DFT results

- IrF3 in C2/m: r2SCAN+rVV10 electron effective mass m* (in-plane) 1.9 m_0, electron effective mass mn* (density of states) 3.8 m_0, 300 K effective density of conduction-band states NC 1.9e+20 cm⁻³, energy separation between the two lowest conduction bands 0.31 eV, mh 6.1 m_0, intralayer hole effective mass 12 m_0
- In2SBr in C2/m: r2SCAN+rVV10 electron effective mass m* (in-plane) 0.40 m_0, electron effective mass mn* (density of states) 0.60 m_0, 300 K effective density of conduction-band states NC 1.2e+19 cm⁻³, energy separation between the two lowest conduction bands 0.45 eV, mh 0.79 m_0, intralayer hole effective mass 1.5 m_0
- Sb2P4O13 in C2/c: r2SCAN+rVV10 electron effective mass m* (in-plane) 2.7 m_0, electron effective mass mn* (density of states) 3.9 m_0, 300 K effective density of conduction-band states NC 2e+20 cm⁻³, energy separation between the two lowest conduction bands 0.03 eV, mh 2.9 m_0, intralayer hole effective mass 2.1 m_0
- Bi2Se3 in C2/m: r2SCAN+rVV10 electron effective mass m* (in-plane) 0.23 m_0, electron effective mass mn* (density of states) 0.54 m_0, 300 K effective density of conduction-band states NC 1e+19 cm⁻³, energy separation between the two lowest conduction bands 0.37 eV, mh 0.71 m_0, intralayer hole effective mass 0.71 m_0; vs expt.: Bi2Se3 (R-3m): hole mass 0.12 m_e